{"formula": "trigonal Fe2Tl3Cl9", "sg": "#164", "xc": "r2SCAN+U+rVV10", "density [g/cm^3]": 5.04}
{"formula": "chalcopyrite ZnSiAs2", "sg": "I-42d", "experimental value": "density 4.7 g/cm³ (chalcopyrite)", "xc": "r2SCAN+rVV10", "density [g/cm^3]": 4.75, "formation energy ΔEcp relative to the most competing phases [meV per atom]": -111, "cohesion energy [eV atom⁻¹]": 3.42}
{"formula": "monoclinic PbBaO2", "sg": "#15", "xc": "r2SCAN+rVV10", "density [g/cm^3]": 8.00, "cohesion energy [eV atom⁻¹]": 4.85}
{"formula": "trigonal Bi2YLi3", "sg": "#164", "xc": "r2SCAN+rVV10", "density [g/cm^3]": 6.53, "formation energy ΔEcp relative to the most competing phases [meV per atom]": -18, "cohesion energy [eV atom⁻¹]": 3.19}
{"formula": "ReAlSi", "sg": "P4/nmm", "xc": "LDA", "density [g/cm^3]": 10.11}
{"formula": "orthorhombic Co2Ba2O5", "sg": "#31", "xc": "r2SCAN+U", "density [g/cm^3]": 5.50}
{"formula": "IrSbSe", "sg": "Pca21", "experimental value": "IrSbSe (pyrite type, P213): density 11.04 g/cm³ (298 K, ordered, X-ray density)", "xc": "r2SCAN+rVV10", "density [g/cm^3]": 10.91, "formation energy ΔEcp relative to the most competing phases [meV per atom]": -131, "cohesion energy [eV atom⁻¹]": 4.92}
{"formula": "hexagonal OsWB4", "sg": "#187", "xc": "r²SCAN", "density [g/cm^3]": 12.50, "formation energy ΔEcp relative to the most competing phases [meV per atom]": 61, "cohesion energy [eV atom⁻¹]": 7.11, "DOS at EF [per eV per atom]": 0.29}
{"formula": "monoclinic Rb3(OH)3·2H2O", "sg": "#8", "xc": "r2SCAN+rVV10", "density [g/cm^3]": 3.04, "formation energy ΔEcp relative to the most competing phases [meV per atom]": 22, "cohesion energy [eV atom⁻¹]": 3.54}
{"formula": "monoclinic Ta2MgS4", "sg": "#12", "xc": "r²SCAN", "density [g/cm^3]": 6.75, "formation energy ΔEcp relative to the most competing phases [meV per atom]": 70, "cohesion energy [eV atom⁻¹]": 5.52, "DOS at EF [per eV per atom]": 0.28}
{"formula": "rhombohedral silver(I) selenide (Ag2Se)", "sg": "#148", "experimental value": "Ag2Se (P212121): density 8.19 g/cm³, cohesive energy 2.91 eV per atom (heats of formation)", "xc": "r²SCAN", "density [g/cm^3]": 5.72, "formation energy ΔEcp relative to the most competing phases [meV per atom]": 80, "cohesion energy [eV atom⁻¹]": 2.81}
{"formula": "orthorhombic Ba2Se3S", "sg": "#42", "xc": "r2SCAN+rVV10", "density [g/cm^3]": 4.99, "cohesion energy [eV atom⁻¹]": 4.24}
{"formula": "hexagonal TiCsBr3", "sg": "#187", "xc": "r2SCAN+rVV10", "density [g/cm^3]": 4.46, "cohesion energy [eV atom⁻¹]": 3.72}
{"formula": "monoclinic Be2K3F7", "sg": "#14", "xc": "r2SCAN+rVV10", "density [g/cm^3]": 2.39, "formation energy ΔEcp relative to the most competing phases [meV per atom]": 26, "cohesion energy [eV atom⁻¹]": 4.75}
{"formula": "Rb2GeI2Br2", "sg": "I4/mmm", "xc": "r2SCAN+rVV10", "density [g/cm^3]": 4.07, "cohesion energy [eV atom⁻¹]": 2.93}
{"formula": "V2O5", "sg": "P21", "experimental value": "V2O5 (Pmmn): density 3.36 g/cm³ (293 K), cohesive energy 5.68 eV per atom (atomization enthalpy at 298 K, from measured heats, thermochemical cycle)", "xc": "r²SCAN", "density [g/cm^3]": 4.15, "formation energy ΔEcp relative to the most competing phases [meV per atom]": 65, "cohesion energy [eV atom⁻¹]": 5.77}
{"formula": "tetragonal Tl4SiS4", "sg": "#114", "experimental value": "Tl4SiS4 (monoclinic): density 6.59 g/cm³ (calculated from lattice parameters, X-ray)", "xc": "PBE", "density [g/cm^3]": 5.72, "formation energy ΔEcp relative to the most competing phases [meV per atom]": 14, "cohesion energy [eV atom⁻¹]": 3.29}
{"formula": "Na4PdSe2S", "sg": "Immm", "xc": "optB86b-vdW", "density [g/cm^3]": 3.64, "formation energy ΔEcp relative to the most competing phases [meV per atom]": 67}
{"formula": "trigonal MnAgRbF7", "sg": "#163", "xc": "r2SCAN+U", "density [g/cm^3]": 4.57, "formation energy ΔEcp relative to the most competing phases [meV per atom]": 68}
{"formula": "cubic Sn3Cs4I12", "sg": "#229", "xc": "r2SCAN+rVV10", "density [g/cm^3]": 4.69, "formation energy ΔEcp relative to the most competing phases [meV per atom]": 45, "cohesion energy [eV atom⁻¹]": 2.66, "DOS at EF [per eV per atom]": 0.25}
{"formula": "tetragonal CuFeSrAs2", "sg": "#119", "xc": "r²SCAN", "density [g/cm^3]": 5.96, "formation energy ΔEcp relative to the most competing phases [meV per atom]": -18, "cohesion energy [eV atom⁻¹]": 3.86, "DOS at EF [per eV per atom]": 0.10}
{"formula": "KF", "sg": "Fm-3m", "experimental value": "density 2.48 g/cm³ (carobbiite), a = 5.3 Å (fcc, 0 K, extrapolated from room temperature to static limit, zero-point motion removed)", "xc": "PBEsol", "density [g/cm^3]": 2.604, "average distance from each atom to its closest neighbor [Å]": 2.646, "a-axis lattice constant [Å]": 5.292, "mean K-site bond distance (CN = 6) [Å]": 2.646}
{"formula": "triclinic Mn4NF5", "sg": "#1", "xc": "r2SCAN+U", "density [g/cm^3]": 3.52, "formation energy ΔEcp relative to the most competing phases [meV per atom]": 140}
{"formula": "trigonal NbWHfC3", "sg": "#156", "xc": "PBEsol", "density [g/cm^3]": 12.28, "average distance from each atom to its closest neighbor [Å]": 2.212, "a-axis lattice constant [Å]": 3.154, "c [Å]": 7.710, "mean Nb-site bond distance (CN = 6) [Å]": 2.232}
{"formula": "rhombohedral PbAgCl3", "sg": "#161", "xc": "r2SCAN+rVV10", "density [g/cm^3]": 5.17, "formation energy ΔEcp relative to the most competing phases [meV per atom]": 51, "cohesion energy [eV atom⁻¹]": 3.14}
{"formula": "LaFeCoP2", "sg": "I-4m2", "xc": "r²SCAN", "density [g/cm^3]": 6.63, "formation energy ΔEcp relative to the most competing phases [meV per atom]": 36, "cohesion energy [eV atom⁻¹]": 4.97, "DOS at EF [per eV per atom]": 0.45}
{"formula": "cubic Co16Fe6Y7", "sg": "#225", "xc": "r²SCAN", "density [g/cm^3]": 7.20, "cohesion energy [eV atom⁻¹]": 4.67, "DOS at EF [per eV per atom]": 0.81}
{"formula": "tetragonal Cu4La3Ba2O10", "sg": "#107", "xc": "r²SCAN", "density [g/cm^3]": 6.43, "formation energy ΔEcp relative to the most competing phases [meV per atom]": 15, "cohesion energy [eV atom⁻¹]": 5.52, "DOS at EF [per eV per atom]": 0.26}
{"formula": "rhombohedral Cu2BaSi", "sg": "#166", "xc": "PBEsol", "density [g/cm^3]": 5.90, "DOS at EF [per eV per atom]": 0.50}
{"formula": "ZnRh2Te2", "sg": "P3m1", "xc": "r²SCAN", "density [g/cm^3]": 8.26, "formation energy ΔEcp relative to the most competing phases [meV per atom]": 257, "cohesion energy [eV atom⁻¹]": 3.58, "DOS at EF [per eV per atom]": 0.73}
{"formula": "PbS2O7", "sg": "P-1", "xc": "r2SCAN+rVV10", "density [g/cm^3]": 4.80, "cohesion energy [eV atom⁻¹]": 4.40}
{"formula": "tetragonal BiHfMg", "sg": "#129", "xc": "PBE", "density [g/cm^3]": 9.34, "formation energy ΔEcp relative to the most competing phases [meV per atom]": -70, "cohesion energy [eV atom⁻¹]": 3.73, "DOS at EF [per eV per atom]": 0.28}